Calculated properties

| crystal | symmetry | case | functional | remark | result | expt. |
|---|---|---|---|---|---|---|
| orthorhombic intermetallic Sc₆Co₅ (010) surface | No. 71 | - | r2SCAN meta-GGA | - | WF 3.06 eV | - |
| monoclinic yttrium scandium indium telluride YScIn₂Te₄ | No. 10 | - | HSE06 hybrid DFT | - | theoretical band gap in the presence of spin-orbit coupling 0.00 eV | - |
| tetragonal intermetallic Ca₄AgZn | No. 123 | - | r2SCAN meta-GGA | - | hull distance 20 meV per atom; cohesive energy 2.30 eV per atom; mass density 3.03 g/cc | - |
| monoclinic intermetallic LaRuZn₃ | No. 11 | - | r2SCAN meta-GGA | - | Drude plasma frequency 3.74 eV; r.m.s. Fermi speed 4.64 ×10⁵ m/s; interconnect figure of merit ρλ 17.2 ×10⁻¹⁶ Ω m²; minimum plasma energy ħω_p 2.43 eV; Drude plasma energy (maximum over directions) 5.43 eV; ρλ along the most favorable axis 8.61 ×10⁻¹⁶ Ω m² | - |
| hexagonal vanadium germanide V₅Ge₃ (101̄0) surface | No. 193 | terminated by Ge over V | r2SCAN meta-GGA | - | isotropic surface stress f (tensile positive) 2.9 N/m | - |
| orthorhombic intermetallic MgPtAl₂ | No. 63 | - | r2SCAN meta-GGA | metallic, and in good metals electrons carry most of the heat | Pugh's ratio B/G 2.23; longitudinal sound velocity v_L 5.05 km/s; shear-wave speed c_s 2.68 km/s; average sound velocity 2.99 km/s; Debye temperature 345 K; amorphous limit of the lattice thermal conductivity 0.87 W/(m·K) | - |
| YMg2Pt3 | P4/mmm | - | r2SCAN meta-GGA | - | average partial charge on yttrium by Bader partitioning 1.74 e; average partial charge on magnesium by Bader partitioning 1.62 e; average partial charge on platinum by Bader partitioning -1.66 e | - |
| monoclinic intermetallic Ca₂LaNi₂ | No. 15 | - | r2SCAN meta-GGA | - | Drude plasma frequency 2.09 eV; r.m.s. Fermi speed 2.51 ×10⁵ m/s; interconnect figure of merit ρλ 30.5 ×10⁻¹⁶ Ω m²; minimum plasma energy ħω_p 1.92 eV; Drude plasma energy (maximum over directions) 2.20 eV; ρλ along the most favorable axis 27.5 ×10⁻¹⁶ Ω m² | - |
| tetragonal strontium platinum nitride Sr₂PtN₂ | No. 139 | - | r2SCAN shifted to the HSE06 gap | - | threshold energy for direct absorption of 10 per micrometer 1.95 eV; ideal solar conversion efficiency of a 0.5 micron thick PV cell without phonon-assisted absorption 23.5 % | - |
| orthorhombic intermetallic Y₅Al₂Bi₂ | No. 64 | - | GGA-PBEsol | - | cell volume per atom 27.3 Å³/atom | - |
| Ni(001) coating on anatase-structured TiO₂(001) | - | - | r2SCAN+rVV10 with HSE06 band edges | - | n-type Schottky barrier height 0.40 eV | Ni on TiO2 (rutile): Schottky barrier for electrons 1.1 eV (film, 298 K, effective barrier, thermally grown oxide on Ti, current-voltage) |
| orthorhombic rubidium lithium lead oxide Rb₂Li₁₄Pb₃O₁₄ | No. 71 | Pb vacancy, 4i, frac. coords. 0 0 0.23, growth conditions minimizing the defect's E_form | r2SCAN with HSE06 band edges | - | formation energy in the +3 charge state with the Fermi level at the valence band maximum 3.09 eV; formation energy in the +2 charge state with the Fermi level at the valence band maximum 3.16 eV; formation energy in the +1 charge state with the Fermi level at the valence band maximum 4.14 eV; formation energy in the 0 charge state with the Fermi level at the valence band maximum 5.49 eV; formation energy in the -1 charge state with the Fermi level at the valence band maximum 7.39 eV; formation energy in the -2 charge state with the Fermi level at the valence band maximum 9.54 eV | - |
| tetragonal MgAs₄(100) on cubic ZnSe(110) | - | - | r2SCAN+rVV10 | - | work of separation W_sep 0.583 J/m^2; d_min (film–substrate) 2.40 angstrom; interface dipole -0.166 eV | - |
| Rb3LiNp2S6 | C2/m | - | r2SCAN+rVV10 | - | DOS effective mass m_d* of the conduction band 11 mₑ; effective density of states in the conduction band at 300 K 8.8e+20 cm⁻³; gap to the next-higher conduction band in the same spin channel 0.04 eV; hole effective mass m_p* 20 mₑ; valence band DOS mass 14 mₑ; valence-band effective DOS at 300 K 1.4e+21 cm⁻³ | - |
| CaSiSeO6 | P312 | - | G0W0+BSE | - | E_b (lowest direct exciton) 1.758 eV; lowest bright exciton energy 4.994 eV; n_BSE(589 nm) 1.824 | - |
| tetragonal rubidium silver fluoride Rb₄AgF₅ | No. 79 | - | r2SCAN meta-GGA | - | DOS effective mass m_d* of the conduction band 0.58 mₑ; effective density of states in the conduction band at 300 K 1.1e+19 cm⁻³; ΔE to next CB 3.36 eV; valence band DOS mass 36 mₑ; valence-band effective DOS at 300 K 5.5e+21 cm⁻³; ΔE(VB1–VB2) 0.06 eV | - |
| Y4PdPt3 | Pmm2 | - | r2SCAN meta-GGA | - | ε′(633 nm) 0.25; imaginary permittivity ε″ at 633 nm 12 | - |
| triclinic Ti₃MgLa₂Sr₂O₁₂ | No. 1 | CB electrons | HSE06 + spin-orbit coupling | - | (S²σ/τ)_max at T = 300 K 7.7 ×10¹⁰ W/(m K² s); (S²σ/τ)_max at T = 600 K 15 ×10¹⁰ W/(m K² s); (S²σ/τ)_max at T = 900 K 21 ×10¹⁰ W/(m K² s) | - |
| orthorhombic tantalum phosphide Ta₅P₃ | No. 62 | - | r2SCAN meta-GGA | - | Ta 5d partial density of states at the Fermi level per eV per Ta atom 0.63; P 3p partial density of states at the Fermi level per eV per P atom 0.091 | - |
| cubic magnesium indium fluoride MgInF₃ | No. 221 | - | HSE06 hybrid DFT | - | theoretical minimum direct band gap 4.03 eV | - |
| tetragonal intermetallic Mg₄RhGa | No. 140 | - | r2SCAN meta-GGA | - | wavelength of the reflectance dip 410 nm; reflectance R(λ_dip) 51 % | - |
| monoclinic C₂H₆CsNO₄S₂ | No. 14 | - | r2SCAN+rVV10 shifted to the HSE06 gap | - | static refractive index n(0) 1.60; high-frequency dielectric constant 2.56; real refractive index (589 nm) 1.61; double refraction at long wavelengths 0.042; birefringence at 589 nm 0.044; Abbe number V_d 65 | - |
| orthorhombic intermetallic Y₂MgGa₃ | No. 69 | - | r2SCAN meta-GGA | - | unscreened free-carrier plasma energy ħω_p 3.44 eV; lowest principal unscreened plasma frequency 3.09 eV; lowest plasmon excitation energy 13.54 eV; absorptance averaged over the solar spectrum in the opaque limit 45 %; VLT (10 nm film) 21 %; hyperbolic window width 0.00 eV | - |
| cubic cadmium manganese chromium sulfide CdMnCr₄S₈ | No. 216 | - | r2SCAN meta-GGA | - | E_VBM − E_VBM(opposite spin) 0.35 eV; absolute difference between majority- and minority-spin CBM energies 0.01 eV | - |